DFT results

V₂Cr₃Si (Cmcm, No. 63) was studied in DFT-r2SCAN, where its magnetic moment per atom equals 0.6 μ_B/atom.
(H₃O)Na₃(UO₂)₂(SeO₃)₄·H₂O (P1̄, No. 2) was studied in DFT-HSE06, where its calculated VBM–CBM gap equals 3.9 eV.
SrIrSn2Ge (I4mm) was studied in DFT-r2SCAN, where its worst-axis ρ0λ equals 25.9 ×10⁻¹⁶ Ω m².
Within DFT-r2SCAN, cerium oxytelluride (Ce₂O₂Te) (I4/mmm, No. 139) is found to have a modulus of elasticity in shear of 36.0 GPa, an elastic modulus of 92.4 GPa, a transverse contraction ratio of 0.28, a mass density of 6.77 g/cm^3, a bulk modulus B of 69.6 GPa and a Ranganathan–Ostoja-Starzewski anisotropy index of 1.1.
Within DFT-r2SCAN, LaIr₂SnAs (P4/nmm, No. 129) is found to have a compression modulus of 146 GPa.
FrRb₂As (Cmcm, No. 63) was studied in r²SCAN+rVV10, where its arsenic 4s density of states at the Fermi energy per eV per arsenic atom equals 0.002 and its arsenic 4p density of states at the Fermi energy per eV per arsenic atom equals 0.43.
ScSn3 (Cmcm) was studied in DFT-r2SCAN, where its magnetic moment per atom equals 0.0 μ_B/atom.
Au₃AlBi₂ (Pm, No. 6) was studied in DFT-r2SCAN, where its elastic stiffness C11 equals 91.9 GPa, its elastic stiffness C12 equals 69.1 GPa, its elastic stiffness C13 equals 67.3 GPa, its elastic stiffness C22 equals 96.4 GPa, its elastic stiffness C23 equals 71.0 GPa and its elastic stiffness C33 equals 108 GPa.
Ca_Ba in Ba₃CaSi₂ (Ibam, No. 72) (site 4a at 0 0 0.25, in the growth that favours it most) was studied in r²SCAN with HSE06 band edges, where its formation energy ΔEf with the Fermi level at the center of the bandgap equals -0.06 eV.
Ca₂Pt₄GeSi₃ (P4̄m2, No. 115) was studied in DFT-r2SCAN, where its calculated Eg^SOC equals 0.00 eV.
Mn₂CoGe (Imm2, No. 44) was studied in DFT-r2SCAN, where its linear strain along a (%) per 1% increase in volume equals 0.27, its percent change in lattice parameter b per 1% change in volume equals 0.36 and its percent expansion of the c axis for 1% volume expansion equals 0.38.
Within PBEsol+DMFT, LaRh₂B₂O (I4/mmm, No. 139) (+3% shear strain between [110] and [001]) is found to have a maximum long-time d-shell magnetic moment in the paramagnetic phase of 0.000 Bohr magnetons, a max. instantaneous d moment of 1.242 Bohr magnetons and a mass enhancement m*/m of 1.026.
Nd₄MnOSe₆ (P6₃mc, No. 186) was studied in DFT-r2SCAN (remark: 4f levels left out), where its calculated min. direct gap equals 2.09 eV.
Within r²SCAN+rVV10 shifted to the HSE06 gap, C₁₃H₁₀ClN₃O₃ (P1̄, No. 2) is found to have a long-wavelength limit of the optical refractive index n∞ of 1.84, a high-frequency dielectric constant ε∞ of 3.38, a real refractive index (589 nm) of 1.90, a long-wavelength birefringence of 0.346, a birefringence at a wavelength of 589 nm of 0.394 and a reciprocal dispersive power of 17.
Within r²SCAN+U, CuRuTaO₆ (Pc, No. 7) is found to have an unsigned quadrupole coupling constant (QCC) of Ru of 34.7 MHz, a highest zero-field quadrupole resonance frequency of the Ru nuclei of 10.3 MHz, a Vzz(Ta) of -7.66 ×10²¹ V/m², an EFG asymmetry parameter η at the Ta site of 0.53, an unsigned quadrupole coupling constant (QCC) of Ta of 587 MHz and a highest zero-field quadrupole resonance frequency of the Ta nuclei of 122 MHz.
cubic Laves phase YCo₂ was studied in DFT-PBEsol, where its Drude plasma energy ħω_p in the majority-spin channel equals 2.5 eV, its Fermi-level DOS of majority-spin electrons equals 0.34 per eV per atom, its e–ph coupling parameter λ_maj of majority-spin electrons equals 0.24, its electron–phonon transport coupling constant λtr for majority-spin carriers equals 0.28, its plasma frequency of the minority-spin carriers equals 1.9 eV and its density of states at the Fermi energy in the minority spin channel equals 0.76 per eV per atom.
Pd₃Bi₂Sb (Cmcm, No. 63) was studied in DFT-r2SCAN, where its imaginary part of the dielectric constant due to interband transitions at 0.5 eV equals 91, its imaginary part of the dielectric constant due to interband transitions at 0.75 eV equals 64, its imaginary part of the dielectric constant due to interband transitions at 1 eV equals 53, its imaginary part of the dielectric constant due to interband transitions at 1.25 eV equals 39, its imaginary part of the dielectric constant due to interband transitions at 1.5 eV equals 25 and its imaginary part of the dielectric constant due to interband transitions at 2 eV equals 13.
Within DFT-r2SCAN, CaCu₂Se₂ (P3̄m1, No. 164) is found to have a formation enthalpy of -1.0 eV/atom.
Within EAM (force field), NiAg₄Al₅ (P3m1, No. 156) (-1% biaxial strain in the (0001) plane) (remark: doubtful: it relaxed to a cell whose proportions differ from the given one's by over 8%) is found to have an E_strained − E_unstrained of 2.031 meV per atom and a mean in-plane normal stress in the tension-positive convention of -2.053 GPa.
Within DFT-r2SCAN, BaPt2SbAs (P21/m) is found to have a L* value of 74, a CIELAB red-green coordinate a* of 4, a CIE 1976 b* coordinate of 17 and a C* of 18.
Within strained cells' levels (r²SCAN, without spin-orbit coupling), YPS (Pnma, No. 62) is found to have a hole deformation potential Ξh of 3.4 eV.
Within r²SCAN+rVV10, C₇H₅CuN₃O₂ (Pnma, No. 62) is found to have an unsigned quadrupole coupling constant (QCC) of O of 6.85 MHz and a highest zero-field quadrupole resonance frequency of the O nuclei of 1.82 MHz.
Within HISS, Zr₂PdAs₃ (P4̄m2, No. 115) is found to have a mean atomic volume of 19 Å³/atom.
Within r²SCAN shifted to the HSE06 gap, BiTiTeO6 (P-31c) is found to have a long-wavelength limit of the optical refractive index n∞ of 3.06, a high-frequency dielectric constant ε∞ of 9.35, a long-wavelength birefringence of 0.343, a birefringence at a wavelength of 589 nm of 0.749, an E_onset (direct absorption, α = 1/μm) of 0.97 eV and a calculated absorption onset relative to the band gap of 0.30 eV.